Simulation summary

Crystal; Symmetry; Case; Functional; Surface ionization energy [eV]
orthorhombic Ba2CaS3; Immm; (100) surface plane, 8.6 Å thick film; DFT (PBEsol); 4.02
orthorhombic SrCaZnSbAs; Cmc2_1; (010) surface plane, terminated by Sr over As, from the bulk band edges; hybrid DFT (HSE06); 1.95
tetragonal CaFeTi2O6; P4_2/nmc; (100) surface plane, terminated by 3 O over O, from the bulk band edges; hybrid DFT (HSE06); 5.70
triclinic RbC2N7O6; P-1; (001) surface plane, terminated by O over N, from the bulk band edges; DFT (r2SCAN); 7.63